PET-MAD-S 1.6 (machine-learned potential) predicts that monoclinic Ga2Sc3N5 (#12) has a unit-cell volume (20 atoms) of 213.0 Å³ and a volume per atom of 10.65 Å³.

r2SCAN gives orthorhombic EuAuCd (#62) a unit-cell volume (Z = 4) of 297.6 Å³.